Computed values

r2SCAN with HSE06 band edges predicts that interstitial H in Ga4TiO8 (space group C2/m) (in the growth that favours it most) (remark: further charges may be stable) has an energy of defect formation with the Fermi level at the gap centre of -0.42 eV.